Computed values

Q: What does r2SCAN meta-GGA give for the 189Os Mössbauer effect in TaOsSb (F-43m, no. 216)?
A: The isomer shift against a source of ¹⁸⁹Ir (Os) is -0.29 mm/s and the quadrupole coupling (Os) is 0.00 mm/s.

Q: What does r2SCAN+rVV10 give for the 189Os Mössbauer effect in OsI2F6 (P-1, no. 2)?
A: The isomer shift against a source of ¹⁸⁹Ir (Os) is 0.19 mm/s.

Task: estimate the r2SCAN meta-GGA result for the 189Os Mössbauer effect in BaCrOsO6 (P312, no. 149).
Answer: isomer shift against a source of ¹⁸⁹Ir (Os) -1.39 mm/s

Task: estimate the r2SCAN+rVV10 result for the 189Os Mössbauer spectrum of CsOsOBr4 (C2/m).
Answer: isomer shift against a source of ¹⁸⁹Ir (Os) 0.28 mm/s

Q: What does r2SCAN meta-GGA give for the 189Os Mössbauer spectrum of Na3Cd2OsO6 (C2/m)?
A: The isomer shift against a source of ¹⁸⁹Ir (Os) is -0.14 mm/s.

Task: estimate the r2SCAN meta-GGA result for the 189Os Mössbauer spectrum of ThOs2Ge2 (I4/mmm).
Answer: isomer shift against a source of ¹⁸⁹Ir (Os) 0.63 mm/s

Q: What does r2SCAN meta-GGA give for the 189Os Mössbauer spectrum of NaPr2OsO6 (P21/c)?
A: The isomer shift against a source of ¹⁸⁹Ir (Os) is -0.18 mm/s.

Q: What does r2SCAN meta-GGA give for the 189Os Mössbauer effect in Na2CdOsO6 (P21/c, no. 14)?
A: The isomer shift against a source of ¹⁸⁹Ir (Os) is -2.73 mm/s.